Computed values

| Crystal | Space group | Method | Result |
|---|---|---|---|
| Pb(SCN)2 | C2/c | r2SCAN+rVV10 | conduction-band effective mass along b 0.63 m_e; effective mass of electrons in the [10−1] direction 0.84 m_e; electron effective mass at 10° from [101] 2.8 m_e |
| C7H8O5 | C2/c | r2SCAN+rVV10 | electron effective mass along [100] 2.6 m_e; electron effective mass perpendicular to the ab plane 9.2 m_e |
| La3YS6 | R-3 | r2SCAN+rVV10 | ab-plane effective electron mass 3.2 m_e; electron effective mass along [001] 2.3 m_e |
| SrSiP2 | I-42d | r2SCAN | ab-plane effective electron mass 0.56 m_e; electron effective mass along [001] 0.70 m_e |
| Rb3KU2Te6 | C2/m | r2SCAN+rVV10 | conduction-band effective mass along b 3.2 m_e |
| RbTmHgTe3 | Cmcm | r2SCAN+rVV10 | electron effective mass along [100] 0.19 m_e; electron effective mass along [001] 0.45 m_e; conduction-band effective mass along b 0.92 m_e |
| RbCuPuTe3 | Cmcm | r2SCAN+rVV10 | electron effective mass along [100] 3.5 m_e; electron effective mass along [001] 6.5 m_e |
| EuIBr | Pnma | r2SCAN+rVV10 | conduction-band effective mass along b 0.47 m_e; electron effective mass along [100] 0.50 m_e; electron effective mass along [001] 0.57 m_e |